Fe3Rh in P4/mmm | DFT-r2SCAN | mean Bader charge (Fe): 0.28 e | mean Bader charge (Rh): -0.83 e
ZnIn2GeO6 in R3, Mg(In) (site 1 of 2), 1 in 8 | DFT-r2SCAN | lattice constant a: 5.245 Å | lattice constant c: 13.92 Å | mean distance from the doped site to its 6 nearest neighbours: 2.107 Å | change in volume per atom: -1.174 %
Cu2CdSiS4 in I-42m, interstitial H | r2SCAN, against HSE06's band edges | defect's donor level, below the conduction-band bottom: 0.94 eV | defect's acceptor level, above the valence-band top: 1.37 eV | defect's deepest level, from the nearer band edge: 0.94 eV | formation energy of interstitial H⁺ at the valence-band top: 0.76 eV
YHf2Ir2 in I4/mmm | DFT-r2SCAN | density: 12.74 g/cm³ | energy above competing phases: 38 meV/atom | cohesive energy: 7.11 eV/atom | states at Fermi level: 0.74 per eV per atom
Tb4CS2 in Cmmm | DFT-r2SCAN | density: 7.37 g/cm³ | energy above competing phases: 28 meV/atom | states at Fermi level: 0.48 per eV per atom
Rb3UPu2Se6 in C2/m | r2SCAN+rVV10 | site moments (U): 2.57 μB | site moments (Pu): 4.91 μB
copper (001)/dititanium nitride (111) stack | r2SCAN+rVV10 | work of separation: 2.69 J/m² | work of adhesion (at most twice the metal's surface energy): 2.69 J/m² | contact angle: 70.6 degrees | spacing: 2.12 Å
GaTi3N4 in I4/mmm | DFT-r2SCAN | density: 5.87 g/cm³ | energy above competing phases: 215 meV/atom | cohesive energy: 5.91 eV/atom | states at Fermi level: 0.28 per eV per atom
Na3Np2TiS6 in C2/m | DFT-r2SCAN | net moment: 0.75 μB/atom
K2NaTlBr4 in P2/m | r2SCAN+rVV10 | distance to the next valence band: 0.99 eV
BaRhCu2 in R3m | PET-MAD-S 1.6 (machine-learned potential) | lowest optical phonon at the zone centre (negative if imaginary): 48.77 cm⁻¹
CsRbOsCl4Br2 in I-4m2 | MS-PBEl (remark: doubtful: it includes the strain energy of another functional's geometry) | energy of formation: -1.04 eV/atom
BaZnMnF6(10-10) slab in P312, terminated by 2 F, with Zn beneath, from the bulk band edges | DFT-HSE06 | surface electron affinity: 2.13 eV
Mg4Sb2O9 in P-3c1, Sb on Mg's site, site 4d at 1/3 2/3 0.02 | DFT-HSE06 | transition level above valence band (+3/+1): 2.85 eV | transition level below conduction band (+3/+1): 1.97 eV
CaSn(SO4)3 in R3c | DFT-r2SCAN | highest polar longitudinal frequency: 1325 cm-1
YGa2 (10-11) (P6/mmm) on top of calcium selenide (100) (Fm-3m) | r2SCAN+rVV10 (remark: this method failed a lab check: work of separation) | work of separation: 0.66 J/m²